| Crystal | Symmetry | System | Method | Lattice parameter a [Å] | c lattice constant [Å] | Density [g cm⁻³] | Mean nearest-neighbor separation [Å] | Shortest V–neighbor distance in the first coordination shell [Å] | Distance from V to its farthest first-shell neighbor [Å] |
|---|---|---|---|---|---|---|---|---|---|
| VZrCN | R3m | -1% uniaxial strain along [0001] | r²SCAN | 3.127 | 15.02 | 6.588 | 2.160 | 2.107 | 2.168 |